Simulation summary

[r²SCAN+rVV10] KCu3Ge4Si3S12 (P-43n): volume per atom = 20.8 Å^3/atom